Computed values

1. C15H6CuN7S (Pmn21): r²SCAN+rVV10 energy separation ΔE to the next valence band 0.00 eV
2. FrLiMgPo2 (I-4m2): r²SCAN+rVV10 energy separation ΔE to the next valence band 0.00 eV
3. LiMgHgBi (F-43m): r2SCAN energy separation ΔE to the next valence band 0.87 eV
4. BaSnS2 (Pmn21): r²SCAN+rVV10 energy separation ΔE to the next valence band 0.12 eV
5. Rb6HCl2F3 (C2/m): r²SCAN+rVV10 energy separation ΔE to the next valence band 2.15 eV
6. C10H7ClN4 (P-1): r²SCAN+rVV10 energy separation ΔE to the next valence band 0.00 eV